DFT results

r2SCAN+rVV10 with HSE06 band edges gives P63/mmc Nd(0001) on P-3m1 CaZn2As2(0001) (remark: this method failed a lab check: a barrier's change between two metals on one substrate; 4f levels left out) an n-type SBH of 0.749 eV and a p-type SBH of 0.464 eV.
r2SCAN with HSE06 band edges predicts that Tm on BeTe(001) (remark: this method failed a lab check: a barrier's change between two contacts on one III–V crystal; this method failed a lab check: a barrier's change between two nitrides or other such compounds on Si or Ge; 4f levels left out) has an n-type SBH of 0.86 eV and a p-type SBH of 1.55 eV.
r2SCAN with HSE06 band edges predicts that Ta on N-terminated diamond(001) (remark: this method failed its lab check) has an n-type SBH of 3.62 eV and a p-type SBH of 1.68 eV.
r2SCAN+rVV10 with HSE06 band edges predicts that TmIn<sub>3</sub>(100) [Pm-3m]/ZnSe<sub>2</sub>(100) [Pa-3] (remark: this method failed a lab check: a barrier's change between two metals on one substrate; 4f levels left out) has an n-type SBH of 0.93 eV and a p-type SBH of 0.72 eV.
r2SCAN gives interfacial Co_Ni in NiSi(101)/Si(111) (1.95×10¹⁴ cm⁻²) (remark: an idealized interface; this method failed its lab check) a Schottky barrier height for electrons of 0.42 eV and a p-type Schottky barrier height of 0.36 eV.
r2SCAN+rVV10 with HSE06 band edges predicts that Pa-3 PdAs2(100) on F-43m HfPdSn(100) (remark: this method failed a lab check: a barrier's change between two metals on one substrate) has an n-type SBH of 0.12 eV and a p-type SBH of 0.46 eV.
r2SCAN with HSE06 band edges predicts that ZrB<sub>2</sub> in contact with diamond(111) (remark: this method failed its lab check) has an n-type SBH of 4.29 eV and a p-type SBH of 1.00 eV.
r2SCAN+rVV10 with HSE06 band edges predicts that lithiophosphate-structured Li<sub>3</sub>PO<sub>4</sub>(010) covered by Ag(111) has an n-type SBH of 4.54 eV.
r2SCAN+rVV10 with HSE06 band edges predicts that single-layer HfS<sub>2</sub>/TiS<sub>2</sub> (remark: this method failed a lab check: a barrier's change between two contacts, against spectra) has an n-type SBH of 0.935 eV and a p-type SBH of 1.12 eV.
r2SCAN+rVV10 with HSE06 band edges gives monolayer TiS3 on TiSe2 (remark: this method failed a lab check: a barrier's change between two contacts, against spectra) an n-type SBH of 0.739 eV and a p-type SBH of 0.377 eV.
r2SCAN+rVV10 with HSE06 band edges predicts that Pt(001) on Ta3N5(110) (pseudobrookite structure) has an n-type SBH of 0.93 eV.
r2SCAN+rVV10 with HSE06 band edges predicts that Cu(111) [Fm-3m]/Y<sub>2</sub>Si<sub>2</sub>O<sub>7</sub>(110) [C2/m] (remark: this method failed a lab check: a barrier's change between two metals on one substrate) has an n-type SBH of 2.47 eV and a p-type SBH of 4.14 eV.
r2SCAN+rVV10 with HSE06 band edges gives Fe(100) [Im-3m]/PbClF(001) [P4/nmm] (remark: this method failed a lab check: a barrier's change between two metals on one substrate) an n-type SBH of 0.247 eV and a p-type SBH of 4.04 eV.
r2SCAN+rVV10 with HSE06 band edges predicts that P-6m2 WN(10-10) on P42/mnm MnO2(100) (remark: this method failed a lab check: a barrier's change between two metals on one substrate) has an n-type SBH of 0.231 eV and a p-type SBH of 1.54 eV.
r2SCAN with HSE06 band edges predicts that Er in contact with Si(111) (remark: 4f levels left out) has an n-type SBH of 0.10 eV and a p-type SBH of 1.02 eV. Measurements on Er on Si find a Schottky barrier for electrons of 0.33 eV (lightly doped n-type, diode saturation current) and a Schottky barrier for holes of 0.68 eV (p-type Si).
r2SCAN with HSE06 band edges gives Mg in contact with 3C-SiC(001) (remark: this method failed its lab check) an n-type SBH of 0.49 eV and a p-type SBH of 1.73 eV. Experimentally, Mg on SiC (6H) has a Schottky barrier for electrons of 0.3 eV ((0001) face, n-type, Si-face, as-deposited contact).